Computed values

r2SCAN+U predicts that NiO₄PtTl (space group Imma) has a Ni-projected spin moment magnitude from a calculation with spin-orbit coupling of 1.68 μ_B and a total spin magnetization with SOC of 1.36 μB per formula unit. r²SCAN predicts that La₃O₇Os (space group Cmcm) has an Os-projected spin moment magnitude from a calculation with spin-orbit coupling of 1.27 μ_B. r2SCAN+rVV10 gives Mg3MnTe4 (space group P-4m2) a Mn-projected spin moment magnitude from a calculation with spin-orbit coupling of 4.37 μ_B. r²SCAN gives Mg₂Ru₂Sn (space group P4/mbm) a Ru-projected spin moment magnitude from a calculation with spin-orbit coupling of 0.30 μ_B and a total spin magnetization with SOC of 0.58 μB per formula unit. r²SCAN gives TiNb5Sn2 (space group P-4m2) a Ti-projected spin moment magnitude from a calculation with spin-orbit coupling of 0.39 μ_B. r²SCAN gives CuFr₄O₇Si₂ (space group P-1) a Cu-projected spin moment magnitude from a calculation with spin-orbit coupling of 0.61 μ_B. r2SCAN+U predicts that Bi₃MnO₆ (space group Cmc2₁) has a Mn-projected spin moment magnitude from a calculation with spin-orbit coupling of 3.28 μ_B and a total spin magnetization with SOC of 3.99 μB per formula unit. r²SCAN predicts that IrTi₂V (space group P4/mmm) has a V-projected spin moment magnitude from a calculation with spin-orbit coupling of 1.58 μ_B. r²SCAN predicts that Au₄Cu₃Mn₂ (space group C2/m) has a Mn-projected spin moment magnitude from a calculation with spin-orbit coupling of 4.13 μ_B and a total spin magnetization with SOC of 8.65 μB per formula unit. r2SCAN+U predicts that Ac2FeIrO8 (space group P-1) has a Fe-projected spin moment magnitude from a calculation with spin-orbit coupling of 3.17 μ_B and an Ir-projected spin moment magnitude from a calculation with spin-orbit coupling of 0.84 μ_B. r2SCAN+rVV10 gives FrLaMnTe₃ (space group Cmcm) a Mn-projected spin moment magnitude from a calculation with spin-orbit coupling of 4.31 μ_B. r²SCAN gives Pu2TcIn (space group P4/mmm) a Pu-projected spin moment magnitude from a calculation with spin-orbit coupling of 4.67 μ_B and a Tc-projected spin moment magnitude from a calculation with spin-orbit coupling of 1.20 μ_B. r²SCAN gives Ta6FeGa2 (space group P-62m) a Fe-projected spin moment magnitude from a calculation with spin-orbit coupling of 0.68 μ_B and a total spin magnetization with SOC of 0.36 μB per formula unit. r2SCAN+U gives F₅FeTl₂ (space group P4/mmm) a Fe-projected spin moment magnitude from a calculation with spin-orbit coupling of 4.04 μ_B. r²SCAN predicts that AuNi (space group P4/nmm) has a Ni-projected spin moment magnitude from a calculation with spin-orbit coupling of 0.77 μ_B. r2SCAN+rVV10 predicts that Cl₅Cs₂OOs (space group I4mm) has an Os-projected spin moment magnitude from a calculation with spin-orbit coupling of 0.85 μ_B and an O-projected spin moment magnitude from a calculation with spin-orbit coupling of 0.54 μ_B. r2SCAN+rVV10 predicts that AgBa₂NpS₅ (space group Cmc2₁) has a Np-projected spin moment magnitude from a calculation with spin-orbit coupling of 2.25 μ_B. r2SCAN+U+rVV10 predicts that Cl₁₀FeW₂ (space group C2/c) has a Fe-projected spin moment magnitude from a calculation with spin-orbit coupling of 3.56 μ_B. r2SCAN+rVV10 gives K₂Np₂Se₅ (space group Cmce) a Np-projected spin moment magnitude from a calculation with spin-orbit coupling of 2.93 μ_B and a total spin magnetization with SOC of 5.76 μB per formula unit. r2SCAN+U gives Cs₂F₇Pu₂ (space group Cmmm) a Pu-projected spin moment magnitude from a calculation with spin-orbit coupling of 4.66 μ_B and a total spin magnetization with SOC of 10.71 μB per formula unit. r²SCAN gives IrNaO₆Sr₂ (space group P2₁/c) an Ir-projected spin moment magnitude from a calculation with spin-orbit coupling of 0.68 μ_B. r2SCAN+U gives Li2MnIrO6 (space group C2) a Mn-projected spin moment magnitude from a calculation with spin-orbit coupling of 2.58 μ_B, an Ir-projected spin moment magnitude from a calculation with spin-orbit coupling of 1.01 μ_B and an O-projected spin moment magnitude from a calculation with spin-orbit coupling of 0.19 μ_B. r2SCAN+U+rVV10 predicts that Cl₆CsMnSb (space group P312) has a Mn-projected spin moment magnitude from a calculation with spin-orbit coupling of 4.50 μ_B and a total spin magnetization with SOC of 5.00 μB per formula unit. r2SCAN+rVV10 predicts that Br₈Cs₂Pu₃ (space group C2/m) has a Pu-projected spin moment magnitude from a calculation with spin-orbit coupling of 5.17 μ_B and a total spin magnetization with SOC of 17.59 μB per formula unit. r²SCAN gives F₆PuRa (space group R-3m) a Pu-projected spin moment magnitude from a calculation with spin-orbit coupling of 3.35 μ_B and a total spin magnetization with SOC of 3.84 μB per formula unit. r²SCAN predicts that Sr₂CmRuO₆ (space group P2₁/c) has an absolute local spin moment on curium including SOC of 5.95 μ_B, a Ru-projected spin moment magnitude from a calculation with spin-orbit coupling of 1.51 μ_B and a total spin magnetization with SOC of 3.83 μB per formula unit. r2SCAN+rVV10 gives Tl2Ce2MnSe6 (space group C2/m) a Ce-projected spin moment magnitude from a calculation with spin-orbit coupling of 0.18 μ_B, a Mn-projected spin moment magnitude from a calculation with spin-orbit coupling of 4.36 μ_B and a total spin magnetization with SOC of 4.99 μB per formula unit. r²SCAN gives AmB₃O₁₀Yb₄ (space group Cm) an Yb-projected spin moment magnitude from a calculation with spin-orbit coupling of 0.12 μ_B, an Am-projected spin moment magnitude from a calculation with spin-orbit coupling of 5.75 μ_B and a total spin magnetization with SOC of 0.32 μB per formula unit. r²SCAN predicts that Na2ThPuN4 (space group P2/m) has a Pu-projected spin moment magnitude from a calculation with spin-orbit coupling of 2.12 μ_B and a N-projected spin moment magnitude from a calculation with spin-orbit coupling of 0.13 μ_B. r2SCAN+rVV10 predicts that CeCl₈Na₂Sn (space group P2/m) has a Ce-projected spin moment magnitude from a calculation with spin-orbit coupling of 0.71 μ_B and a total spin magnetization with SOC of 0.62 μB per formula unit. r²SCAN predicts that Li4BaYb2As4 (space group Immm) has an Yb-projected spin moment magnitude from a calculation with spin-orbit coupling of 0.11 μ_B and a total spin magnetization with SOC of 0.21 μB per formula unit. r²SCAN predicts that Al₃TaTi₄ (space group P4/mmm) has a Ti-projected spin moment magnitude from a calculation with spin-orbit coupling of 0.15 μ_B.